Calculated properties

Crystal  Symmetry  System  Method  Remark  Result  measured
Sc4GeO8  No. 12  -  DFT-LDA  doubtful: it includes the strain energy of another functional's geometry  enthalpy of formation -3.55 eV per atom  -
Sc2CBi  No. 194  -  DFT (r2SCAN)  -  shear modulus 54.4 GPa; elastic modulus 138 GPa; Poisson's ratio ν 0.26; density 6.86 g/cm^3; bulk modulus B 96.5 GPa; universal anisotropy factor AU 0.24  -
NbPd2Al3(101) slab  No. 123  14.1 Å slab  DFT (r2SCAN)  -  electronic DOS in a window of about ±0.2 eV centered on the Fermi energy 0.372 states/eV per atom  -
β-tungsten disilicide  -  small hole polaron  DFT (r2SCAN)  no self-trapped carrier was found  polaron binding energy 0.00 eV  -
Ba3MgZn3  No. 63  -  DFT (r2SCAN)  -  mean atoms-in-molecules (AIM) charge on Ba 1.00 e; mean atoms-in-molecules (AIM) charge on Mg 0.78 e; mean atoms-in-molecules (AIM) charge on Zn -1.26 e  -
Co2AgS4  No. 227  pressurized to 7.5 GPa  LAK  -  calculated band gap 0.00 eV  -
AgZnGaSe3  No. 8  p-type carriers  r2SCAN + spin-orbit coupling  The undoped crystal's own electrons and holes change the coefficient by 10 μV/K or more up to 10¹⁸ per cm³ at 600 K and up to 10¹⁹ at 900 K, and the second set's often at heavier doping and lower temperature too. Those values, of which some even have their sign reversed, hang on the gap, and on giving electrons and holes the same relaxation time. r2SCAN usually makes a gap too narrow. HSE06 gives these bands a gap of 1.14 eV  Seebeck coefficient (1e+18 cm⁻³ doping, 900 K) -82 μV K⁻¹; Seebeck coefficient (1e+19 cm⁻³ doping, 900 K) 420 μV K⁻¹; Seebeck coefficient (1e+20 cm⁻³ doping, 900 K) 281 μV K⁻¹; Seebeck coefficient (1e+21 cm⁻³ doping, 900 K) 95 μV K⁻¹  -
MgSnI4  C2/m  -  hybrid DFT (HSE06)  -  calculated band gap 2.64 eV  -
PbS (lead(II) sulfide)  No. 139  -  rev-vdW-DF2  doubtful: two programs disagree under rev-vdW-DF2  bulk modulus B0 57 GPa  PbS (Fm-3m): bulk modulus = 52 GPa
MgSnAsP  No. 24  O dopant on a P site (O_{P})  r2SCAN+rVV10 with HSE06 band edges  -  emission FWHM at room temperature for hole capture in charge state -1 0.35 eV  -
Rb2YPuO4  No. 10  -  DFT (r2SCAN)  -  magnetic moment per atom 0.00 μB per atom  -
ZnMn2O4 (zinc manganite)  No. 141  -  r2SCAN+U  -  rms atomic displacement of zinc per Cartesian direction at 298 K 0.075 Å; rms atomic displacement of manganese per Cartesian direction at 298 K 0.066 Å; rms atomic displacement of oxygen per Cartesian direction at 298 K 0.074 Å  -